Crystal & Space group & Method & Remark & Result \\
\hline
monoclinic magnesium zinc cadmium oxide Mg$_2$Zn$_3$CdO$_6$ & Cm & SevenNet-l3i5 (machine-learned potential) & - & cell volume V (Z = 2) 313.3 Å³; volume per atom 13.05 Å³ \\
rhombohedral sodium calcium tin chloride Na$_2$CaSnCl$_6$ & R3 & PET-OMAD-S (machine-learned potential) & - & cell volume V (hexagonal axes, Z = 3) 801.4 Å³; volume per atom 26.71 Å³ \\
inverse perovskite Sc$_3$AlC & - & r2SCAN & - & cell volume V (5 atoms) 91.71 Å³; volume per atom 18.34 Å³ \\
orthorhombic MnCd$_7$SeTe$_7$ & Pmm2 & PBEsol & - & cell volume V (16 atoms) 525.6 Å³ \\
wurtzite GaAs & - & PET-OMAD-S (machine-learned potential) & - & cell volume V 90.86 Å³; number of atoms in the cell 4 \\
C15 LaRh2 & Fd-3m & PET-OMat (a learned potential that was trained on PBE), at its own relaxed structure and not DFT's & - & cell volume V (Z = 8) 456.2 Å³ \\
trigonal yttrium gallium nitride YGaN$_2$ & P3m1 & SCAN & - & cell volume V 59.13 Å³; number of formula units Z 1 \\
tetragonal Ti-Rh-Ag compound TiRhAg$_2$ & I4/mmm & r2SCAN & - & cell volume V 125.1 Å³; number of atoms in the cell 8; volume per atom 15.64 Å³ \\
rhombohedral Co-Pt-Cu compound CoPtCu$_{12}$ & R$\bar{3}$ & EAM (force field) & not the ground state & cell volume V (hexagonal axes) 490.1 Å³; number of atoms in the cell 42 \\
tetragonal lead zinc sulfide PbZnS$_2$ & P$\bar{4}$m2 & BLYP & - & cell volume V 115.1 Å³; number of atoms in the cell 4 \\
tetragonal Ru-Ir-Ga compound RuIrGa$_2$ & P4/mmm & PBEsol & - & cell volume V 54.12 Å³; number of atoms in the cell 4; volume per atom 13.53 Å³ \\
Na3Li3BeS4 & P63mc & r2SCAN & - & cell volume V (22 atoms) 378.6 Å³ \\
monoclinic LuYO$_2$(O$_2$) & P2$_1$/m & r²SCAN+rVV10 & - & cell volume V (12 atoms) 149.5 Å³; volume per atom 12.46 Å³ \\
lautite (CuAsS) & - & MACE-MPA-0 (machine-learned potential) & - & cell volume V 241.1 Å³; number of atoms in the cell 12; volume per atom 20.09 Å³ \\
tetragonal strontium scandium arsenide SrScAs & I4/mmm & r2SCAN & - & cell volume V (Z = 4) 314.4 Å³ \\
monoclinic cadmium mercury zinc telluride CdHg$_2$ZnTe$_4$ & Cm & HSE06 & - & cell volume V 538.5 Å³; number of atoms in the cell 16 \\
LaBi5 & Cmmm & r²SCAN+rVV10 & - & cell volume V (12 atoms) 374.4 Å³ \\
cubic SiO$_2$ & P2$_1$3 & r²SCAN+rVV10 & - & cell volume V (24 atoms) 339.4 Å³; volume per atom 14.14 Å³ \\
MgScAu2 & P4/mmm & PBEsol & - & cell volume V 72.81 Å³; number of formula units Z 1 \\
Sc2AlN3 & P-3m1 & PET-MAD-S 1.6 (machine-learned potential) & - & cell volume V 61.55 Å³; number of formula units Z 1 \\
orthorhombic Sr$_4$SeTe$_2$S & Cmmm & HSE06 & - & cell volume V (16 atoms) 536.7 Å³; volume per atom 33.54 Å³ \\
tetragonal Hf-Al-Pb compound Hf$_8$AlPb$_3$ & P422 & PET-OMat-S (machine-learned potential) & - & cell volume V 273.4 Å³; number of atoms in the cell 12 \\
tetragonal titanium selenide TiSe$_2$ & I4$_1$/amd & GFN1-xTB (tight binding) & doubtful: it relaxed to a cell whose proportions differ from the given one's by over 8% & cell volume V (Z = 4) 273.9 Å³ \\
cubic Zr-Tc-Fe compound Zr$_2$TcFe & Fm$\bar{3}$m & r2SCAN & - & cell volume V 269.8 Å³; number of formula units Z 4 \\
trigonal strontium lead telluride SrPb$_2$Te$_3$ & P$\bar{3}$m1 & PET-OMat-S (machine-learned potential) & - & cell volume V (Z = 1) 218.8 Å³ \\
rhombohedral scandium tin oxide ScSnO$_2$ & R$\bar{3}$m & MACE-MPA-0 (machine-learned potential) & - & cell volume V (hexagonal axes) 181.2 Å³; number of atoms in the cell 12 \\
trigonal scandium aluminum nitride ScAl$_2$N$_3$ & P3m1 & MACE-MPA-0+D3(BJ) (machine-learned potential) & - & cell volume V 70.32 Å³; number of formula units Z 1 \\
PbCd2Se3 & Imm2 & rev-vdW-DF2 & - & cell volume V 395.9 Å³; number of atoms in the cell 12; volume per atom 32.99 Å³ \\
tetragonal Ti-Pt-Cd compound Ti$_4$PtCd & P4/mmm & PBE & - & cell volume V (Z = 1) 104.1 Å³; volume per atom 17.35 Å³ \\
triclinic Nb-Mo-Sn compound NbMoSn$_2$ & P$\bar{1}$ & r2SCAN & - & cell volume V 1678 Å³; number of atoms in the cell 80 \\
famatinite-type Cu$_3$SbSe$_4$ & - & PBEsol & - & cell volume V (Z = 2) 355.1 Å³; volume per atom 22.20 Å³ \\
K8HfNb7O24 & R3m & r2SCAN & - & cell volume V (hexagonal axes, Z = 3) 1577 Å³; volume per atom 13.14 Å³ \\